DFT results

Compound, Symmetry, Case, Method, Result
AgNi3Ru2, P4/mmm, on the lattice of Fe2Ni3Ag, PBEsol+DMFT, electronic heat capacity coefficient γ 21.198 mJ/(mol K²)
GaMn6C, R-3, -, r2SCAN meta-GGA, energy above hull 51 meV/atom; cohesive energy 3.80 eV/atom; states at Fermi level 0.74 per eV per atom; unenhanced Sommerfeld coefficient 14.00 mJ/(mol K²); density 6.60 g/cm³
Co4CuGa5, P4/mmm, "(110) surface, 6.0 Å film", PBEsol+DMFT, electronic heat capacity coefficient γ 40.26 mJ/(mol K²)
Mo2SiP, P21/c, 2 + 2 superlattice, PBEsol+DMFT, electronic heat capacity coefficient γ 6.272 mJ/(mol K²)